## KTe2I8 (space group C2/m)
r2SCAN+rVV10 results
3p orbital population per K atom (occupied states): 6.0
EF-referenced center of mass of the occupied K 3p partial DOS: -14.12 eV
5s orbital population per Te atom (occupied states): 2.0
EF-referenced center of mass of the occupied Te 5s partial DOS: -12.00 eV
5p orbital population per Te atom (occupied states): 3.4
5p orbital population per I atom (occupied states): 5.2

## Ba2AgBiO6 (space group #12)
r²SCAN results
6p orbital population per Bi atom (occupied states): 1.1
occupied Bi 6p band centre relative to the VBM: -3.81 eV
2p orbital population per O atom (occupied states): 5.1
occupied O 2p band centre relative to the VBM: -1.65 eV

## Ca6P2N (space group P21/c)
r2SCAN+rVV10 results
3p orbital population per P atom (occupied states): 4.9
EF-referenced center of mass of the occupied P 3p partial DOS: -2.90 eV
2p orbital population per N atom (occupied states): 4.9
EF-referenced center of mass of the occupied N 2p partial DOS: -2.74 eV

## Pt2Si3 (space group #194)
r²SCAN results
5d orbital population per Pt atom (occupied states): 8.9
EF-referenced center of mass of the occupied Pt 5d partial DOS: -5.17 eV
3p orbital population per Si atom (occupied states): 2.7
EF-referenced center of mass of the occupied Si 3p partial DOS: -4.86 eV

## La4Bi4O3S8F (space group #121)
r2SCAN+rVV10 results
5d orbital population per La atom (occupied states): 1.2
EF-referenced center of mass of the occupied La 5d partial DOS: -4.33 eV
4f orbital population per La atom (occupied states): 0.2
EF-referenced center of mass of the occupied La 4f partial DOS: -3.45 eV
6s orbital population per Bi atom (occupied states): 1.9
EF-referenced center of mass of the occupied Bi 6s partial DOS: -11.48 eV

## CePd5Ge3 (space group #62)
r²SCAN results
4s orbital population per Ge atom (occupied states): 1.4
EF-referenced center of mass of the occupied Ge 4s partial DOS: -9.18 eV
4p orbital population per Ge atom (occupied states): 2.8
EF-referenced center of mass of the occupied Ge 4p partial DOS: -3.72 eV

## CuAu5Al4 (space group #71)
r²SCAN results
3d orbital population per Cu atom (occupied states): 9.8
EF-referenced center of mass of the occupied Cu 3d partial DOS: -3.40 eV
5d orbital population per Au atom (occupied states): 9.6
EF-referenced center of mass of the occupied Au 5d partial DOS: -5.49 eV
3p orbital population per Al atom (occupied states): 2.4
EF-referenced center of mass of the occupied Al 3p partial DOS: -4.20 eV

## SrVO2(PO4) (space group #14)
r²SCAN results
3d orbital population per V atom (occupied states): 2.9
occupied V 3d band centre relative to the VBM: -3.24 eV
3p orbital population per P atom (occupied states): 1.0
occupied P 3p band centre relative to the VBM: -4.90 eV
2p orbital population per O atom (occupied states): 4.9
occupied O 2p band centre relative to the VBM: -2.48 eV

## Rh5Be6Zn (space group #71)
r²SCAN results
4d orbital population per Rh atom (occupied states): 8.3
EF-referenced center of mass of the occupied Rh 4d partial DOS: -2.75 eV
3d orbital population per Zn atom (occupied states): 9.9
EF-referenced center of mass of the occupied Zn 3d partial DOS: -7.52 eV

## Y5Cu2Ag (space group #140)
r²SCAN results
4d orbital population per Y atom (occupied states): 2.1
EF-referenced center of mass of the occupied Y 4d partial DOS: -1.46 eV
3d orbital population per Cu atom (occupied states): 9.7
EF-referenced center of mass of the occupied Cu 3d partial DOS: -3.38 eV
4d orbital population per Ag atom (occupied states): 9.7
EF-referenced center of mass of the occupied Ag 4d partial DOS: -5.06 eV

## Sc2GeN (space group #166)
r²SCAN results
2p orbital population per N atom (occupied states): 4.2
EF-referenced center of mass of the occupied N 2p partial DOS: -4.26 eV

## Nb14WIr (space group #65)
r²SCAN results
4d orbital population per Nb atom (occupied states): 4.2
EF-referenced center of mass of the occupied Nb 4d partial DOS: -1.78 eV
5d orbital population per W atom (occupied states): 5.0
EF-referenced center of mass of the occupied W 5d partial DOS: -2.00 eV
5d orbital population per Ir atom (occupied states): 7.8
EF-referenced center of mass of the occupied Ir 5d partial DOS: -3.52 eV

## SrPd2Bi2 (space group #12)
r2SCAN+rVV10 results
4d orbital population per Pd atom (occupied states): 9.4
EF-referenced center of mass of the occupied Pd 4d partial DOS: -3.08 eV
6s orbital population per Bi atom (occupied states): 1.8
EF-referenced center of mass of the occupied Bi 6s partial DOS: -11.39 eV
6p orbital population per Bi atom (occupied states): 3.6
EF-referenced center of mass of the occupied Bi 6p partial DOS: -3.21 eV

## Ca3Ni4B4N3 (space group #139)
r²SCAN results
3d orbital population per Ni atom (occupied states): 8.8
EF-referenced center of mass of the occupied Ni 3d partial DOS: -2.47 eV
2p orbital population per B atom (occupied states): 2.3
EF-referenced center of mass of the occupied B 2p partial DOS: -4.93 eV
2p orbital population per N atom (occupied states): 4.4
EF-referenced center of mass of the occupied N 2p partial DOS: -4.56 eV

## PtSbP (space group #198)
r²SCAN results
3p orbital population per P atom (occupied states): 3.6
occupied P 3p band centre relative to the VBM: -3.87 eV

## La4CoNi3 (space group #25)
r²SCAN results
3d orbital population per Ni atom (occupied states): 8.9
EF-referenced center of mass of the occupied Ni 3d partial DOS: -1.79 eV

## Ti5NbSn2 (space group #139)
r²SCAN results
5p orbital population per Sn atom (occupied states): 3.2
EF-referenced center of mass of the occupied Sn 5p partial DOS: -3.16 eV

## ScMgHfFe (space group #99)
r²SCAN results
3d orbital population per Sc atom (occupied states): 2.0
EF-referenced center of mass of the occupied Sc 3d partial DOS: -1.52 eV
5d orbital population per Hf atom (occupied states): 3.3
EF-referenced center of mass of the occupied Hf 5d partial DOS: -2.08 eV
3d orbital population per Fe atom (occupied states): 6.9
EF-referenced center of mass of the occupied Fe 3d partial DOS: -1.75 eV

## kesterite Cu2BeSnSe4
r²SCAN results
3d orbital population per Cu atom (occupied states): 9.8
occupied Cu 3d band centre relative to the VBM: -1.82 eV
5s orbital population per Sn atom (occupied states): 1.3
occupied Sn 5s band centre relative to the VBM: -8.38 eV
5p orbital population per Sn atom (occupied states): 2.0
4p orbital population per Se atom (occupied states): 4.6

## Ta3Mn (space group Immm)
r²SCAN results
5d orbital population per Ta atom (occupied states): 4.0
EF-referenced center of mass of the occupied Ta 5d partial DOS: -2.22 eV
3d orbital population per Mn atom (occupied states): 5.9
EF-referenced center of mass of the occupied Mn 3d partial DOS: -1.65 eV

## DyNiGe (space group #62)
r²SCAN results
4p orbital population per Ge atom (occupied states): 3.2
EF-referenced center of mass of the occupied Ge 4p partial DOS: -2.81 eV

## Cs4NaAu3 (space group #25)
r²SCAN results
5p orbital population per Cs atom (occupied states): 6.0
EF-referenced center of mass of the occupied Cs 5p partial DOS: -10.45 eV
5d orbital population per Au atom (occupied states): 9.9
EF-referenced center of mass of the occupied Au 5d partial DOS: -3.80 eV

## NbW2Mo8 (space group #12)
r²SCAN results
4d orbital population per Nb atom (occupied states): 4.2
EF-referenced center of mass of the occupied Nb 4d partial DOS: -2.67 eV
5d orbital population per W atom (occupied states): 4.8
EF-referenced center of mass of the occupied W 5d partial DOS: -3.01 eV
4d orbital population per Mo atom (occupied states): 5.2
EF-referenced center of mass of the occupied Mo 4d partial DOS: -2.86 eV

## YRhPdSn (space group #216)
r²SCAN results
4d orbital population per Y atom (occupied states): 2.1
EF-referenced center of mass of the occupied Y 4d partial DOS: -2.94 eV
4d orbital population per Rh atom (occupied states): 8.5
EF-referenced center of mass of the occupied Rh 4d partial DOS: -2.24 eV
4d orbital population per Pd atom (occupied states): 9.3
EF-referenced center of mass of the occupied Pd 4d partial DOS: -3.43 eV

## Ag2AsPS4 (space group #1)
r2SCAN+rVV10 results
4d orbital population per Ag atom (occupied states): 9.8
occupied Ag 4d band centre relative to the VBM: -3.37 eV
4s orbital population per As atom (occupied states): 1.8
occupied As 4s band centre relative to the VBM: -10.45 eV
4p orbital population per As atom (occupied states): 2.7
3p orbital population per P atom (occupied states): 2.9

## CuClF4 (space group #13)
r2SCAN+rVV10 results
3d orbital population per Cu atom (occupied states): 8.8
occupied Cu 3d band centre relative to the VBM: -3.98 eV
3p orbital population per Cl atom (occupied states): 4.4
occupied Cl 3p band centre relative to the VBM: -1.69 eV
2p orbital population per F atom (occupied states): 5.5
occupied F 2p band centre relative to the VBM: -3.72 eV

## EuTl3 (space group #194)
r²SCAN results
5d orbital population per Eu atom (occupied states): 1.7
EF-referenced center of mass of the occupied Eu 5d partial DOS: -2.96 eV
4f orbital population per Eu atom (occupied states): 6.9
EF-referenced center of mass of the occupied Eu 4f partial DOS: -0.49 eV
6s orbital population per Tl atom (occupied states): 1.4
EF-referenced center of mass of the occupied Tl 6s partial DOS: -6.22 eV

## Ba8ZrTi7O24 (space group #107)
r²SCAN results
5p orbital population per Ba atom (occupied states): 5.9
occupied Ba 5p band centre relative to the VBM: -10.28 eV
4d orbital population per Zr atom (occupied states): 1.9
occupied Zr 4d band centre relative to the VBM: -3.20 eV
3d orbital population per Ti atom (occupied states): 2.0
occupied Ti 3d band centre relative to the VBM: -3.00 eV

## Ca6Pd3Au (space group #11)
r²SCAN results
4d orbital population per Pd atom (occupied states): 9.7
EF-referenced center of mass of the occupied Pd 4d partial DOS: -2.86 eV
5d orbital population per Au atom (occupied states): 9.8
EF-referenced center of mass of the occupied Au 5d partial DOS: -4.89 eV

## MgNiF6 (space group #166)
r2SCAN+U+rVV10 results
3d orbital population per Ni atom (occupied states): 7.7
occupied Ni 3d band centre relative to the VBM: -3.27 eV
2p orbital population per F atom (occupied states): 5.6
occupied F 2p band centre relative to the VBM: -1.66 eV

## ScAu2In (space group #123)
r²SCAN results
5p orbital population per In atom (occupied states): 2.3
EF-referenced center of mass of the occupied In 5p partial DOS: -3.67 eV

## C17H17N3OS (space group #2)
r2SCAN+rVV10 results
2p orbital population per C atom (occupied states): 2.8
occupied C 2p band centre relative to the VBM: -5.70 eV
1s orbital population per H atom (occupied states): 0.7
occupied H 1s band centre relative to the VBM: -6.31 eV
2p orbital population per O atom (occupied states): 4.7
occupied O 2p band centre relative to the VBM: -3.79 eV